DFT results

* KMgBO3 (space group P213): r2SCAN electrons per atom (filled shells, K 3p) 6.0, band centre from the valence band top (filled shells, K 3p) -11.33 eV, electrons per atom (filled shells, B 2p) 1.1, band centre from the valence band top (filled shells, B 2p) -3.66 eV, electrons per atom (filled shells, O 2p) 5.2, band centre from the valence band top (filled shells, O 2p) -2.05 eV
* C10H18BF3NO3PS (space group P-1): r²SCAN+rVV10 electrons per atom (filled shells, P 3p) 2.2, band centre from the valence band top (filled shells, P 3p) -4.20 eV, electrons per atom (filled shells, O 2p) 4.8, band centre from the valence band top (filled shells, O 2p) -3.07 eV, electrons per atom (filled shells, N 2p) 3.5, band centre from the valence band top (filled shells, N 2p) -5.60 eV
* MgInF6 (space group Fm-3m): r2SCAN electrons per atom (filled shells, In 5s) 0.4, band centre from the Fermi level (filled shells, In 5s) -4.12 eV, electrons per atom (filled shells, In 5p) 0.5, band centre from the Fermi level (filled shells, In 5p) -2.18 eV, electrons per atom (filled shells, F 2p) 5.6, band centre from the Fermi level (filled shells, F 2p) -1.21 eV
* La2SbSe5 (space group Pbam): r²SCAN+rVV10 electrons per atom (filled shells, Se 4p) 4.5, band centre from the Fermi level (filled shells, Se 4p) -2.73 eV
* PtAsP (space group P213): r2SCAN electrons per atom (filled shells, Pt 5d) 8.6, band centre from the valence band top (filled shells, Pt 5d) -4.42 eV, electrons per atom (filled shells, As 4s) 1.7, band centre from the valence band top (filled shells, As 4s) -11.21 eV, electrons per atom (filled shells, As 4p) 3.4, band centre from the valence band top (filled shells, As 4p) -3.87 eV
* Ti4C2PS (space group P-6m2): r2SCAN electrons per atom (filled shells, S 3p) 4.6, band centre from the Fermi level (filled shells, S 3p) -5.00 eV
* Ag3CrF8 (space group C222): r²SCAN+U electrons per atom (filled shells, Ag 4d) 9.6, band centre from the Fermi level (filled shells, Ag 4d) -2.06 eV, electrons per atom (filled shells, Cr 3d) 3.8, band centre from the Fermi level (filled shells, Cr 3d) -2.55 eV, electrons per atom (filled shells, F 2p) 5.6, band centre from the Fermi level (filled shells, F 2p) -3.97 eV
* K2TiHF7 (space group P21/m): r2SCAN electrons per atom (filled shells, F 2p) 5.6, band centre from the valence band top (filled shells, F 2p) -1.19 eV
* Dy8Rh5C12 (space group C2/m): r2SCAN electrons per atom (filled shells, Dy 5d) 1.9, band centre from the Fermi level (filled shells, Dy 5d) -3.56 eV, electrons per atom (filled shells, Rh 4d) 8.2, band centre from the Fermi level (filled shells, Rh 4d) -2.68 eV, electrons per atom (filled shells, C 2p) 3.1, band centre from the Fermi level (filled shells, C 2p) -5.22 eV
* LiTlMgF6 (space group P42nm): r2SCAN electrons per atom (filled shells, Tl 6s) 0.6, band centre from the valence band top (filled shells, Tl 6s) -4.53 eV, electrons per atom (filled shells, Tl 6p) 0.5, band centre from the valence band top (filled shells, Tl 6p) -2.40 eV, electrons per atom (filled shells, F 2p) 5.7, band centre from the valence band top (filled shells, F 2p) -1.43 eV
* Y3Ni4Zn2 (space group Amm2): r2SCAN electrons per atom (filled shells, Y 4d) 2.4, band centre from the Fermi level (filled shells, Y 4d) -2.28 eV, electrons per atom (filled shells, Ni 3d) 8.9, band centre from the Fermi level (filled shells, Ni 3d) -1.80 eV, electrons per atom (filled shells, Zn 3d) 9.9, band centre from the Fermi level (filled shells, Zn 3d) -7.29 eV
* CaMgCo2Ge2 (space group P-3m1): r2SCAN electrons per atom (filled shells, Co 3d) 8.0, band centre from the Fermi level (filled shells, Co 3d) -2.07 eV, electrons per atom (filled shells, Ge 4s) 1.6, band centre from the Fermi level (filled shells, Ge 4s) -8.99 eV, electrons per atom (filled shells, Ge 4p) 3.6, band centre from the Fermi level (filled shells, Ge 4p) -3.12 eV